InZnAsTe (R3m, No. 160), N$_{Te}$ center, at the defect's most favorable μ limit by r2SCAN+rVV10 with HSE06 band edges → defect formation energy at mid-gap 2.06 eV